First-principles data

We ran r2SCAN+rVV10 on Rb3PrTb2S6 [C2/m] and found that its volume of the unit cell is 671.0 Å³ and its number of atoms in the cell is 24.
We ran r2SCAN meta-GGA on intermetallic Ba6PdAu [R-3] and found that its conventional cell volume (hexagonal axes, 24 atoms) is 1262 Å³.
When Al2Se3 [Imm2] is calculated with DFT (PBEsol), the conventional cell volume (10 atoms) is 245.4 Å³.
We ran HSE06+D3 on Mg3RuI8 [P2/m] and found that its unit cell volume is 368.5 Å³, its number of formula units Z is 1 and its volume per atom is 30.71 Å³.